formula	symmetry	functional	remark	result
SnGeSc4Te8	No. 21	PET-MAD-S 1.6 (machine-learned potential)	-	cell volume V 850.8 Å³; number of formula units Z 2; volume per atom 30.39 Å³
NbReS2Se2	P3m1	LDA	-	cell volume V 110.8 Å³; number of atoms in the cell 6; volume per atom 18.47 Å³
Cd2ZnTe3	No. 119	bond-order (force field)	-	cell volume V 380.7 Å³; number of atoms in the cell 12
MgCdHf2O6	No. 38	r²SCAN+D3(BJ)	-	cell volume V 231.3 Å³; number of formula units Z 2
MgRhIn4	No. 51	r2SCAN	-	cell volume V 264.6 Å³; number of formula units Z 2; volume per atom 22.05 Å³
MgCdSe2	No. 122	HSE06	-	cell volume V 442.0 Å³; number of formula units Z 4
ICl	Cmcm	rev-vdW-DF2	-	cell volume V (Z = 4) 270.6 Å³
SiTeS4	No. 1	r²SCAN+rVV10	-	cell volume V 2012 Å³; number of formula units Z 12
Pd3Pt4Al2	No. 12	r2SCAN	-	cell volume V (18 atoms) 265.3 Å³; volume per atom 14.74 Å³
L10 CoNi	-	EAM (force field)	-	cell volume V 23.96 Å³; number of atoms in the cell 2; volume per atom 11.98 Å³
Nb4WCN4	No. 187	rSCAN	-	cell volume V 109.5 Å³; number of formula units Z 1
Be2Sn2As3P	No. 5	r²SCANh	-	cell volume V 343.8 Å³; number of formula units Z 2
WNb	Pm-3m	PET-OMAD-S (machine-learned potential)	-	cell volume V 33.06 Å³; number of atoms in the cell 2
MgPbGe2N4	Cm	PBEsol	-	cell volume V 221.0 Å³; number of formula units Z 2
VMo8	I4/mmm	r2SCAN	-	cell volume V (18 atoms) 276.5 Å³
MgCd2Zn2O5	No. 9	r2SCAN	-	cell volume V 538.6 Å³; number of atoms in the cell 40
ScIr3Al2	No. 123	r2SCAN	-	cell volume V (6 atoms) 86.64 Å³; volume per atom 14.44 Å³
Hg2ReF6	No. 162	r²SCAN+rVV10	-	cell volume V (9 atoms) 147.1 Å³
Mn3FeIr12	No. 229	PBEsol	-	cell volume V (32 atoms) 429.8 Å³
Ga2AlSbAs2	No. 44	PBE	-	cell volume V (12 atoms) 310.3 Å³
ScGe2	No. 63	r²SCAN+rVV10	-	cell volume V (12 atoms) 218.2 Å³
Cd2Mg3ZnSe6	P1	MACE-MPA-0 (machine-learned potential)	-	cell volume V 330.0 Å³; number of atoms in the cell 12
Na2NiRh3B4	No. 21	r2SCAN	-	cell volume V 535.6 Å³; number of formula units Z 4
Zr2PtIn	No. 123	r2SCAN	-	cell volume V 80.36 Å³; number of atoms in the cell 4
YbFeIn5	P4/mmm	MACE-MPA-0 (machine-learned potential)	not the ground state	cell volume V 162.9 Å³; number of formula units Z 1
V3Fe	Fm-3m	r2SCAN	-	cell volume V (Z = 4) 201.3 Å³
MgPd4Pt4	No. 139	PBEsol	-	cell volume V 266.3 Å³; number of atoms in the cell 18
MgSnP2	No. 46	PBE	-	cell volume V 352.7 Å³; number of formula units Z 4
W5Mn	No. 65	SevenNet-l3i5 (machine-learned potential)	-	cell volume V 184.4 Å³; number of formula units Z 2
ScFeGa5	P4/mmm	r2SCAN	-	cell volume V (7 atoms) 113.4 Å³
Al2SeS	No. 164	LDA	-	cell volume V 178.9 Å³; number of formula units Z 2
CsRbLi2Se2	No. 99	r²SCAN+D3(BJ)-ATM	-	cell volume V 164.0 Å³; number of atoms in the cell 6